First-principles data

r2SCAN meta-GGA gives chalcopyrite lithium aluminum ditelluride a M_tot of 0.00 μB per formula unit. DFT (PBE) gives TiNbO4 (Imm2, #44) (remark: another spin order may be lower) a total magnetic moment of 0.68 μB per formula unit. r2SCAN meta-GGA gives MoSeCl (F-43m, #216) a total spin moment per formula unit of 0.00 μB. DFT (PBEsol) gives V2PtNiSi2 (R3m, #160) (remark: another spin order may be lower) a total spin moment of 1.99 μB per formula unit. HSE06 hybrid DFT gives RbCuSe (P6_3/mmc, #194) a magnetic moment of 0.00 μB per formula unit. DFT (PBEsol) gives MgAl2B4 (Immm, #71) a magnetic moment of 0.00 μB/formula unit. DFT (PBEsol) gives SmAgO2 (R-3m) (remark: other calculations of this phase find no net moment) a total spin moment of 5.0 μB per formula unit. r2SCAN meta-GGA gives AuZnIn (F-43m, #216) a net magnetic moment of 0.00 μB/formula unit. r2SCAN meta-GGA gives ZrWCo4 (F-43m, #216) a total spin moment of 6.72 μB per formula unit. HSE06 hybrid DFT predicts that Ca5P3H (P63/mcm) has a net magnetic moment of 0.00 μB per formula unit. r2SCAN meta-GGA gives Zn4GaAlAs2Se4 (Pmm2) a total magnetic moment of 0.00 μB/formula unit. r2SCAN meta-GGA gives Mn16SiC4 (C2/m, #12) a magnetic moment of 0.00 μB per formula unit. r2SCAN meta-GGA predicts that danburite (CaSi2B2O8) has a total spin moment of 0.00 μB/formula unit. r2SCAN+D3 predicts that BaSbCl (Pnma, #62) has a net moment per formula unit of 0.00 μB. DFT (PBE) predicts that CuZnO2 (P3m1) (remark: another spin order may be lower) has a total magnetic moment of 0.67 μB per formula unit. r2SCAN meta-GGA predicts that CoFeS4 (P2_1/c, #14) has a net magnetic moment of 1.00 μB/formula unit. r2SCAN meta-GGA gives MnCoAl (Imma) a total spin moment per formula unit of 0.00 μB. r2SCAN+D4 predicts that SiI2F2 (P2_1/m, #11) has a magnetic moment of 0.00 μB per formula unit. DFT (PBEsol) gives Cu2CoAl3 (P4/mmm) a M_tot per f.u. of 0.46 Bohr magnetons. r2SCAN meta-GGA predicts that CuTaTc2S4 (P-1, #2) has a total spin moment of 0.00 μB/formula unit. r2SCAN+rVV10 gives K2O2 (Immm) a net magnetic moment of 0.00 μB/formula unit. r2SCAN+rVV10 predicts that LiGeON (Pca2_1, #29) has a total magnetic moment of 0.00 μB/formula unit. r2SCAN meta-GGA gives LiFe2Ni3Sb3 (Imm2, #44) a magnetic moment of 8.00 μB/formula unit. r2SCAN+rVV10 gives Na2S·5H2O (Cmcm, #63) a total spin moment per formula unit of 0.00 μB. PBE+U gives LuMn4Cu3O12 (Im-3, #204) a net moment per formula unit of 15.98 μB. r2SCAN meta-GGA gives ZrGeF6 (R3, #146) a magnetic moment of 0.00 μB/formula unit. PBE+U predicts that Na2VO3 (Pnma, #62) has a magnetic moment per formula unit of 1.00 μB. HSE06 hybrid DFT gives FeGaO3 (gallium iron oxide) (P6_3/mmc, #194) (remark: not the ground state) a net moment per formula unit of 5.0 μB. r2SCAN meta-GGA gives Cu4Au3Al (Immm, #71) a net moment of 0.00 μB/formula unit. r2SCAN meta-GGA gives HfFe6Zn6 (Immm, #71) a total spin moment of 13.09 μB per formula unit. HSEsol gives NaZnAlSb2 (I-4m2, #119) a total magnetic moment of 0.00 μB/formula unit. DFT (PBEsol) gives NaBaNiGa (Cmcm, #63) a total magnetic moment of 0.00 μB per formula unit.